Calculated properties

* Hf2NiAl3 (R-3m): r2SCAN total spin moment 0.00 μB per formula unit
* Li2CeI6 (P-31m): r²SCAN+rVV10 total magnetic moment per formula unit 0.00 μB
* PtPb (P6/mmm): r2SCAN net moment per formula unit 0.00 μB
* In3Ga2Sb5 (C2): r²SCAN+rVV10 total spin moment 0.00 μB/formula unit